We ran r2SCAN on La4NiIn in C2/c and found that its spectral width of the hyperbolic regime is 0.00 eV and its average interband ε₂ between 800 and 2500 nm is 50.
When MgZr2Pt2 in P4/mbm is calculated with r2SCAN, the spectral width of the hyperbolic regime is 0.00 eV and the average interband ε₂ between 800 and 2500 nm is 45.
We ran r2SCAN on Mg5Au4Bi in P4/mmm and found that its spectral width of the hyperbolic regime is 0.00 eV and its average interband ε₂ between 800 and 2500 nm is 49.
We ran r2SCAN on RbNaHg4 in P6/mmm and found that its spectral width of the hyperbolic regime is 0.44 eV and its average interband ε₂ between 800 and 2500 nm is 4.9.
We ran r2SCAN on MnRuSi2 in P4/mmm and found that its spectral width of the hyperbolic regime is 0.00 eV and its average interband ε₂ between 800 and 2500 nm is 9.1.
We ran r2SCAN on Ni5AuZn6 in Cmmm and found that its spectral width of the hyperbolic regime is 0.00 eV and its average interband ε₂ between 800 and 2500 nm is 20.
We ran r2SCAN on CaSc2Au3 in P4/mmm and found that its spectral width of the hyperbolic regime is 0.00 eV and its average interband ε₂ between 800 and 2500 nm is 25.
When Y2Pt4Ga3Al in P-4m2 is calculated with r2SCAN, the spectral width of the hyperbolic regime is 0.00 eV and the average interband ε₂ between 800 and 2500 nm is 46.